{"formula": "ReO3-type scandium fluoride", "xc": "r²SCAN+rVV10", "magnetic moment [μB per formula unit]": 0.00}
{"formula": "spinel MnRh2O4", "xc": "HSE06", "total spin moment [μB per formula unit]": 0.00}
{"formula": "LiAlSi", "sg": "P63mc", "xc": "r2SCAN", "net moment [μB/formula unit]": 0.00}
{"formula": "CuZnSi4O10", "sg": "P4/ncc", "xc": "r2SCAN", "net moment [μB/formula unit]": 0.00}
{"formula": "Co1 Fe1 Pt2", "sg": "Fm-3m", "xc": "PBE", "remark": "not the ground state", "net moment per formula unit [μB]": 5.70}
{"formula": "Cu1 Pd2 V1", "sg": "I-4m2", "xc": "r2SCAN", "remark": "another spin order may be lower", "magnetic moment per formula unit [μB]": 1.64}
{"formula": "Al2 Be1 Mg1 N6 Si2", "sg": "Cm", "xc": "r2SCAN", "net moment [μB per formula unit]": 0.00}
{"formula": "Ce1 Se6 Tl3 Y2", "sg": "C2/m", "xc": "r²SCAN+rVV10", "net magnetic moment per formula unit [μB]": 1.00}
{"formula": "Ag2 Ge1 Se1 Te2", "sg": "Imm2", "xc": "r2SCAN", "net moment per formula unit [μB]": 0.00}
{"formula": "Al2 K8 O7", "sg": "Pa-3", "xc": "r2SCAN", "magnetic moment [μB/formula unit]": 0.00}
{"formula": "Mg1 N4 Si1 Zn1 Zr1", "sg": "Pc", "xc": "r2SCAN", "magnetic moment [μB per formula unit]": 0.00}
{"formula": "Ag3 Co2 Cu4 In1", "sg": "Amm2", "xc": "PBEsol", "remark": "another spin order may be lower", "magnetic moment per formula unit [μB]": 3.01}